Computed values

1. cubic PoSr (space group Fm3̄m): r²SCAN+rVV10 rms displacement along one axis at 298 K (Sr) 0.117 Å, rms displacement along one axis at 298 K (Po) 0.112 Å
2. La3AlS6 (space group Cmc21): r²SCAN+rVV10 nearest neighbours (Al–S) 2.25 Å, nearest neighbours (La–S) 2.79 Å